First-principles data

| compound | space group | method | remark | result |
|---|---|---|---|---|
| β′-lithium nickel phosphate | - | r2SCAN+U | - | conventional cell volume (28 atoms) 267.4 Å³ |
| tetragonal LaSr₃Pd | I4mm | WC | - | conventional cell volume (10 atoms) 398.8 Å³ |
| Li3Ga3SiTe4Se4 | P2 | r2SCAN+rVV10 | - | conventional cell volume (Z = 1) 400.9 Å³; volume per atom 26.73 Å³ |
| trigonal Fe₃Co₃Pt₄ | P3m1 | hybrid DFT (HSE06) | - | conventional cell volume 138.1 Å³; number of atoms in the cell 10 |
| CdHg2Zn2Te5 | Imm2 | DFT (r2SCAN) | - | conventional cell volume 650.0 Å³; number of formula units Z 2 |
| L11 NiCu | R-3m | DFT (r2SCAN) | - | conventional cell volume (hexagonal axes) 65.28 Å³; number of formula units Z 3; volume per atom 10.88 Å³ |
| GeNH6F | R3m | CHGNet 0.3.0+D3(BJ) (machine-learned potential) | - | conventional cell volume (hexagonal axes) 273.4 Å³; number of atoms in the cell 27 |
| trigonal Hg₃SeTe₂ | P3m1 | DFT-PBEsol | - | conventional cell volume 196.0 Å³; number of atoms in the cell 6; volume per atom 32.67 Å³ |
| cubic LiZrPtZn | F4̄3m | DFT (r2SCAN) | - | conventional cell volume (16 atoms) 253.4 Å³ |
| triclinic TlHf₂TaO₈ | P1 | DFT (r2SCAN) | - | conventional cell volume (12 atoms) 141.1 Å³; volume per atom 11.76 Å³ |
| monoclinic Cu₂ZnSiS₂Se₂ | C2 | hybrid DFT (HSE06) | - | conventional cell volume 317.0 Å³; number of atoms in the cell 16 |
| Cs2ZrF6 | P-3m1 | DFT-PBEsol | - | conventional cell volume (Z = 1) 174.6 Å³; volume per atom 19.40 Å³ |
| cubic LiAl₂ | Fm3̄m | hybrid DFT (HSE06) | - | conventional cell volume (Z = 4) 210.3 Å³ |
| HfGeSi4N8 | I-4 | PET-OMat-S (machine-learned potential) | - | conventional cell volume 307.0 Å³; number of atoms in the cell 28; volume per atom 10.96 Å³ |
| cadmium dolomite (MgCd(CO₃)₂) | - | DFT (r2SCAN) | - | conventional cell volume (hexagonal axes) 309.0 Å³; number of formula units Z 3 |
| orthorhombic Co₅Ga | Cmmm | MACE-MPA-0 (machine-learned potential) | - | conventional cell volume (Z = 2) 137.0 Å³ |
| trigonal Ge₂Si₅C₅ | P3m1 | GFN1-xTB (tight binding) | doubtful: it relaxed to a cell whose proportions differ from the given one's by over 8% | conventional cell volume (12 atoms) 165.1 Å³ |
| hcp Ta | P63/mmc | DFT (r2SCAN) | - | conventional cell volume 37.10 Å³; number of atoms in the cell 2 |
| Na2TiF6 | P-31m | PET-MAD-S 1.6 (machine-learned potential) | - | conventional cell volume (Z = 1) 114.1 Å³; volume per atom 12.68 Å³ |
| Be3CdSeTe3 | R3m | SevenNet-l3i5 (machine-learned potential) | - | conventional cell volume (hexagonal axes) 583.1 Å³; number of formula units Z 3 |
| Cs2GeCl5I | I4mm | DFT (r2SCAN) | - | conventional cell volume 597.2 Å³; number of formula units Z 2 |
| tetragonal TaNbFe | I4mm | DFT (r2SCAN) | - | conventional cell volume (Z = 2) 95.28 Å³ |
| orthorhombic SrPdP | Amm2 | MACE-MPA-0 (machine-learned potential) | - | conventional cell volume 133.2 Å³; number of atoms in the cell 6; volume per atom 22.21 Å³ |
| orthorhombic ZrTa₂MoSi₂ | Fmm2 | PET-OMAD-S (machine-learned potential) | - | conventional cell volume 386.4 Å³; number of atoms in the cell 24; volume per atom 16.10 Å³ |